- LaPt2ZnGa in I-4m2, No. 119: DFT (r2SCAN) energy above hull 21 meV/atom, cohesive energy 4.89 eV/atom, states at Fermi level 0.53 per eV per atom, unenhanced Sommerfeld coefficient 6.20 mJ/(mol K²), density 11.22 g/cm³, formation energy with spin-orbit coupling -0.944 eV/atom